Simulation summary

| Crystal | Space group | Case | Theory | Remark | Change in net magnetic moment per vacancy [Bohr magnetons] |
|---|---|---|---|---|---|
| In7Bi3TlSbS18 | Pm | neutral S vacancy | HSE06+D3 | - | 0.00 |
| neodymium mercury oxide Nd2HgO4 | C2/m | neutral O vacancy | r2SCAN | 4f moments left out | 0.00 |
| Li2FeAlO4 | P2/m | neutral O vacancy | r2SCAN+U | - | 2 |
| Mn2FeRh3 | P-3m1 | neutral Fe vacancy | r2SCAN | - | -6.07 |
| Ba3Sb2O8 | R-3m | neutral O vacancy | r2SCAN | - | 0.00 |
| Al2Yb4Sb2Se3 | R-3m | neutral Se vacancy | r2SCAN | - | 0.00 |
| copper mercury bromide CuHg3Br7 | R-3 | neutral Hg vacancy | r2SCAN+rVV10 | unsure | 0.00 |
| gallium aluminum arsenide GaAl2As3 | Cc | neutral Ga vacancy | r2SCAN | - | 2.99 |